compound & space group & functional & electron effective mass m* [mₑ] \\
\hline
CaTaNO2 & I4/mcm & GAM & 0.36 \\